Calculated properties

[r2SCAN+rVV10] LaHgI3Br2 (Pm): total spin moment = 0.00 μB per formula unit
[r2SCAN] CoMnGaCrN4 (Pmn21): total magnetic moment = 3.00 μB per formula unit
[r2SCAN+rVV10] LiMn2I6 (P-31m): magnetic moment per formula unit = 9.0 μB
[r2SCAN] FePdCu2 (P4mm) (remark: another spin order may be lower): magnetic moment = 3.30 μB/formula unit